First-principles data

Within DFT (r2SCAN), CsPbNpO₆ [#74] is found to have a NN Np–O separation of 1.95 angstrom, a NN Pb–O separation of 2.08 angstrom and a NN Cs–O separation of 3.13 angstrom.

Within DFT (r2SCAN), Sc₈Co₂Sn [#12] is found to have a volume of 21.5 Å³/atom.

A random alloy of SnS₁.₇₄₄O₀.₂₅₆ [#164] was studied in hybrid DFT (HSE06), where its theoretical fundamental gap including spin–orbit effects equals 2.55 eV.

Mg3Pd2In9 [Immm] was studied in DFT (r2SCAN), where its plasma frequency equals 5.34 eV, its rms Fermi velocity ⟨v_F²⟩^(1/2) equals 8.81 ×10⁵ m/s, its λ × ρ_0 equals 16.1 ×10⁻¹⁶ Ω m², its ω_p,min equals 4.98 eV, its maximum plasma frequency equals 5.80 eV and its ρ_0λ along the best axis equals 14.3 ×10⁻¹⁶ Ω m².

Within r2SCAN+rVV10, SrMg (110) on a Mo₃B₂ (100) substrate is found to have an ideal work of separation (W_sep) of 2.55 J m-2, a shortest nearest-neighbour distance across the interface of 2.79 angstrom and a work function difference (SrMg minus Mo₃B₂) of -1.62 eV.

ScMg2CBi [P4/mmm] was studied in DFT (r2SCAN), where its CIE L* equals 77, its CIELAB a* equals -2, its CIELAB b* equals 0.00 and its metric chroma C*_ab equals 2.

TiAl₁₂ [#204] was studied in DFT (r2SCAN), where its CIE L* equals 89, its CIELAB a* equals 0.00, its CIELAB b* equals 0.00 and its metric chroma C*_ab equals 1.

the SrZn₂As₂ (0001)/SbI₃ (0001) heterojunction was studied in r2SCAN+rVV10 with HSE06 band edges, where its E_v(SrZn₂As₂) - E_v(SbI₃) equals 2.20 eV and its E_c(SrZn₂As₂) - E_c(SbI₃) equals 1.10 eV.